HfPtSe$_{6}$Sn (Cm) was studied in HSE06+D3(BJ), where its electron effective mass m* equals 0.65 m0.

AlCrGe (P3$_{2}$12) was studied in r²SCAN, where its logarithmic derivative of the magnetic moment with respect to volume equals 1.87 and its bulk modulus equals 79.6 GPa.